Simulation summary

1. c-BN(110) with a VPt2 overlayer: DFT-r2SCAN interface energy 3.72 J m⁻²
2. Ti3VTe8 [R-3m], Te_Ti^{0}, 24-atom cell, from the pure elements: r2SCAN+D3(BJ) energy of formation 3.60 eV
3. Ba3SrRu2O9 [C2/c]: DFT-r2SCAN average QTAIM atomic volume of Ba 24.0 Å3, average QTAIM atomic volume of Sr 15.2 Å3, average QTAIM atomic volume of Ru 9.8 Å3, average QTAIM atomic volume of O 14.1 Å3
4. Pd4Cu3 [C2/m], (421) surface plane: DFT-r2SCAN specific surface energy 1.65 J m⁻²
5. ecandrewsite (zinc metatitanate): GW (G0W0 from r2SCAN) calculated min. direct gap 5.005 eV; vs measured: band gap = 3.1 eV
6. NbCrP [Pnma], V_Cr^{0}, Cr-rich: DFT-r2SCAN unrelaxed defect formation energy 1.08 eV, net moment change -2.8 μ_B
7. KNa2PbF8 [P2/m]: r2SCAN with spin–orbit coupling magnetic anisotropy constant K 0.012 MJ/m³, magneto-crystalline anisotropy energy E_MCA 0.0073 meV per magnetic atom
8. Cu2MgGeTe4 [I-42m], Ge_Mg, in the growth that favours it most: r2SCAN+rVV10 with HSE06 band edges (remark: further charges may be stable) formation energy (charge +2, Fermi level at VBM) 0.20 eV, formation energy (charge +1, Fermi level at VBM) 0.32 eV, formation energy (charge 0, Fermi level at VBM) 0.71 eV
9. BaTa2O6 (barium metatantalate) [P-31m], C_O: DFT-HSE06 (remark: further charges may be stable) transition level (4+/2+) above Ev 1.99 eV, transition level (4+/2+) below Ec 3.94 eV, double donor level (2+/+) above Ev 2.63 eV, double donor level (2+/+) below Ec 3.30 eV, transition level (+/2−) above Ev 3.22 eV, transition level (+/2−) below Ec 2.71 eV
10. W(100) (Im-3m)/Te(10-10) (P3121) stack: r2SCAN+rVV10 with HSE06 band edges (remark: this method failed a lab check: a barrier's change between two metals on one substrate) Schottky barrier to the conduction band 0.31 eV, Schottky barrier to the valence band 0.10 eV
11. LaAgSe2 [P-421m]: r2SCAN+rVV10 hole effective mass in the ab plane 0.82 m_e, hole effective mass along [001] 0.56 m_e
12. Zr2MnPd9 [P4/mmm]: DFT-r2SCAN intraband plasma frequency 3.76 eV, RMS Fermi velocity 5.80 ×10⁵ m/s, figure of merit ρ0λ 22.5 ×10⁻¹⁶ Ω m², smallest principal plasma frequency 2.70 eV, maximum plasma frequency 4.19 eV, ρ0λ along the best axis 18.4 ×10⁻¹⁶ Ω m²
13. MgVRhIr [P4mm]: r2SCAN with spin–orbit coupling m_orb(V) for M ∥ c 0.041 μ_B, m_orb(Rh) for M ∥ c -0.004 μ_B, local orbital moment on V for spin quantisation along the a axis 0.014 μ_B, local orbital moment on Rh for spin quantisation along the a axis -0.001 μ_B
14. La2Ni2Ge2C [C2/m]: DFT-r2SCAN average QTAIM atomic volume of La 21.9 Å3, average QTAIM atomic volume of Ni 14.4 Å3, average QTAIM atomic volume of Ge 22.4 Å3, average QTAIM atomic volume of C 13.2 Å3
15. Ba2HfTe4 [P21/m]: r2SCAN+rVV10 shear modulus 8.0 GPa, Young's modulus E 21.7 GPa, Poisson ratio 0.36, mass density 5.77 g/cm³, bulk modulus B 24.2 GPa, universal anisotropy index (5G_V/GR + KV/KR − 6) 11
16. LiMo2(PO4)3 [C2]: r2SCAN+U formation energy -2.37 eV/atom
17. Hf3Pd12Al [P4/mmm]: DFT-r2SCAN real part of the dielectric constant at a wavelength of 633 nm 21, imaginary permittivity ε″ at 633 nm 31
18. MgPd3Ag2 [P-3m1]: EAM (force field) atomic volume 16.7 A^3/atom
19. Zr3CuAl3Si2 [P-62m]: PET-MAD-S 1.6 (machine-learned potential) elastic stiffness c44 97.44 GPa, Hill-averaged Poisson ratio 0.281, longitudinal sound velocity vl (polycrystalline) 6.256 km s⁻¹, isotropic aggregate VS 3.451 km s⁻¹, θD from elastic constants 449.0 K
20. 3C-SiC(110) with a ScB12 overlayer: DFT-r2SCAN interface energy 2.26 J m⁻²
21. HfAuGa [F-43m], +2% biaxial strain in the (001) plane: PET-OMat-S (machine-learned potential) strain-induced change in total energy 7.675 meV atom⁻¹, avg. in-plane stress (+ = tension) 2.989 GPa
22. RbCaCoCl5 [C2/c]: r2SCAN+U+rVV10 shifted to the HSE06 gap n∞ 1.64, ε∞ 2.68, real refractive index (589 nm) 1.66, long-wavelength Δn 0.020, refractive-index anisotropy at 589 nm 0.022, Abbe number Vd 43
23. gadolinium aluminate perovskite: DFT-r2SCAN mass density 7.45 g/cm³, energy above the convex hull of competing phases -20 meV atom⁻¹, cohesive energy per atom 6.80 eV/atom; vs measured: density = 7.44 g/cm³ (perovskite)
24. Ti2AuSn [P4/mmm]: DFT-r2SCAN intraband plasma frequency 3.14 eV, RMS Fermi velocity 4.55 ×10⁵ m/s, figure of merit ρ0λ 24.7 ×10⁻¹⁶ Ω m², smallest principal plasma frequency 1.23 eV, maximum plasma frequency 3.75 eV, ρ0λ along the best axis 18.0 ×10⁻¹⁶ Ω m²
25. La2PdPt4Sb3 [P-4m2]: DFT-r2SCAN Fermi-level DOS projected onto La 5d orbitals (per eV per La atom) 0.55, Fermi-level DOS projected onto La 4f orbitals (per eV per La atom) 0.098, Fermi-level DOS projected onto Pd 4d orbitals (per eV per Pd atom) 0.29, Fermi-level DOS projected onto Pt 5d orbitals (per eV per Pt atom) 0.33, Fermi-level DOS projected onto Sb 5s orbitals (per eV per Sb atom) 0.031, Fermi-level DOS projected onto Sb 5p orbitals (per eV per Sb atom) 0.36
26. KNiSnS3 [P21/m]: DFT-HSE06 maximum magnitude of the atomic-sphere moment μ(Ni) 1.09 μ_B, maximum magnitude of the atomic-sphere moment μ(S) 0.13 μ_B
27. Sr3Mn2Cu2Sb4 [P-3m1]: r2SCAN with spin–orbit coupling magnetic anisotropy constant K -0.36 MJ/m³, magneto-crystalline anisotropy energy E_MCA -0.33 meV per magnetic atom
28. YMo2Ga4 [I4/mmm]: DFT-r2SCAN 4p-projected electron count per Ga site in the occupied bands 2.1, EF-referenced center of mass of the occupied Ga 4p partial DOS -3.71 eV
29. Mn3Fe2Si3 [P63/mcm], (10-11) surface, ending in Mn over FeSi: DFT-r2SCAN E_vac − EF 4.18 eV
30. Sc2Mg2CuAuZn2 [P-4m2]: DFT-r2SCAN formation energy -0.42 eV/atom
31. Ba2SrO3 [Immm]: DFT-PBEsol atomic volume 19.4 A^3/atom
32. GaAlPSb [Pmm2], +1% biaxial strain in the (010) plane: DFT-HSE06 calculated min. direct gap 0.947 eV